Computed values

| crystal | space group | method | remark | result |
|---|---|---|---|---|
| nickel monoaluminide | #166 | r2SCAN | - | unit cell volume (hexagonal axes, 6 atoms) 73.24 Å³ |
| KCu4P3 | #166 | HSE06 | - | unit cell volume (hexagonal axes) 423.3 Å³; number of formula units Z 3 |
| ZnScGaSe3Te | #1 | r2SCAN | - | unit cell volume (7 atoms) 197.6 Å³ |
| Sc2TaNbGe2 | #115 | r2SCAN | - | unit cell volume 113.7 Å³; number of formula units Z 1 |
| W2CrMn | #225 | MACE-MPA-0 (machine-learned potential) | - | unit cell volume 220.1 Å³; number of formula units Z 4 |
| Ba2Zn3GaAl4 | #115 | r2SCAN | - | unit cell volume (10 atoms) 224.4 Å³ |
| Ca3Al2Ge4 | #12 | r2SCAN | - | unit cell volume 398.8 Å³; number of formula units Z 2; volume per atom 22.16 Å³ |
| TiCoIr | Imma | MACE-MPA-0 (machine-learned potential) | - | unit cell volume (12 atoms) 168.5 Å³ |
| LaV2CoIr | Cmcm | r2SCAN+rVV10 | - | unit cell volume (20 atoms) 348.3 Å³; volume per atom 17.41 Å³ |
| WMnCo2 | Fm-3m | r2SCAN | - | unit cell volume 202.7 Å³; number of atoms in the cell 16 |
| In2GaAlSe6 | #187 | SevenNet-l3i5 (machine-learned potential) | - | unit cell volume 256.1 Å³; number of atoms in the cell 10 |
| NiCr2S4 | Fd-3m | r2SCAN | - | unit cell volume (56 atoms) 940.2 Å³ |
| AuCu2InSn4 | #164 | PBEsol | - | unit cell volume (8 atoms) 173.0 Å³ |
| ZrSb | P213 | r2SCAN+rVV10 | - | unit cell volume (8 atoms) 180.7 Å³ |
| HfZrCS | #187 | HSE06 | - | unit cell volume 120.2 Å³; number of atoms in the cell 8 |
| zinc silicon nitride | #160 | MACE-MPA-0 (machine-learned potential) | - | unit cell volume (hexagonal axes) 130.3 Å³; number of atoms in the cell 12; volume per atom 10.86 Å³ |
| α-MoB2 | P6/mmm | PBEsol | - | unit cell volume 25.84 Å³; number of formula units Z 1 |
| SrMg2V2O8 | R3m | SevenNet-l3i5 (machine-learned potential) | - | unit cell volume (hexagonal axes, Z = 3) 506.6 Å³ |
| CaNi4Cd2 | P42/mnm | r2SCAN | - | unit cell volume (Z = 2) 224.7 Å³ |
| Nb4Mn4Ni4AlGa3 | #215 | LDA | - | unit cell volume 201.5 Å³; number of atoms in the cell 16; volume per atom 12.59 Å³ |
| MgPt4Zn3 | #139 | MACE-MPA-0 (machine-learned potential) | - | unit cell volume 237.6 Å³; number of atoms in the cell 16 |
| HfNF | #166 | r2SCAN | - | unit cell volume (hexagonal axes) 207.2 Å³; number of formula units Z 6 |
| SrCa3Zn2As4 | #38 | PBE+D3(BJ) | - | unit cell volume 564.9 Å³; number of atoms in the cell 20 |
| TiAu8 | I4/mmm | HSE06 | - | unit cell volume 312.9 Å³; number of atoms in the cell 18 |
| C2H5N4O3PZn | C2/c | r2SCAN+rVV10 | - | unit cell volume 1352 Å³; number of formula units Z 8; volume per atom 10.56 Å³ |
| BaAuH3 | #160 | PBEsol | - | unit cell volume (hexagonal axes) 230.1 Å³; number of atoms in the cell 15 |
| Ge9C7 | P3m1 | rev-vdW-DF2 | - | unit cell volume 221.6 Å³; number of formula units Z 1 |
| Heusler TiCo2Al | Fm-3m | r2SCAN | - | unit cell volume (16 atoms) 195.0 Å³; volume per atom 12.19 Å³ |
| YCuPbS3 | P21/m | PBEsol | doubtful: it relaxed to a cell whose proportions differ from the given one's by over 8% | unit cell volume 250.2 Å³; number of atoms in the cell 12 |
| RbLiUS3 | #63 | r2SCAN+rVV10 | - | unit cell volume 607.2 Å³; number of atoms in the cell 24; volume per atom 25.30 Å³ |
| CdHgSSe | #156 | PBE | - | unit cell volume 227.4 Å³; number of atoms in the cell 8; volume per atom 28.42 Å³ |
| MoRu3 | #25 | MACE-MPA-0 (machine-learned potential) | - | unit cell volume (4 atoms) 57.74 Å³ |